Simulation summary

1T-CrS2 by r2SCAN+rVV10 => unit cell volume 51.69 Å³, number of formula units Z 1
Sb2O2Te in I4/mmm by HSE06 => unit cell volume (10 atoms) 183.8 Å³